DFT results

Al2Ga2As3Sb (space group #25) by PET-MAD-S 1.6 (machine-learned potential) => unit cell volume (8 atoms) 194.8 Å³
fcc Sn by PET-OMAD-S (machine-learned potential) => volume of the unit cell 105.2 Å³, number of atoms in the cell 4
Nb2W2S5TeSe2 (space group #6) by PBE+D3(BJ) => cell volume V 235.6 Å³, number of formula units Z 1
Mo2GaC MAX phase by r2SCAN meta-GGA => unit cell volume (8 atoms) 105.9 Å³
Na2HgSiS4 (space group I-42m) by vdW-DF3-opt2 => unit cell volume 390.6 Å³, number of formula units Z 2
VNi2 (space group #63) by HSE06 hybrid DFT (remark: doubtful) => volume of the conventional unit cell (Z = 4) 134.6 Å³
WMoO4 (space group #65) by r2SCAN-L => unit cell volume 133.6 Å³, number of atoms in the cell 12, volume per atom 11.13 Å³
Ca2MgH6 (space group #225) by r2SCAN meta-GGA => unit cell volume (36 atoms) 388.4 Å³, volume per atom 10.79 Å³
CdZrSeO6 (space group P312) by DFT (PBEsol) => conventional cell volume 111.5 Å³, number of formula units Z 1
Ag2CuAl9 (space group #164) by DFT (PBEsol) => volume of the unit cell 190.6 Å³, number of formula units Z 1, volume per atom 15.88 Å³
PbO2 (space group #62) by SevenNet-l3i5 (machine-learned potential) => cell volume V 168.2 Å³, number of atoms in the cell 12
WSn2 (space group #180) by PET-OMAD-S (machine-learned potential) => unit cell volume 172.0 Å³, number of formula units Z 3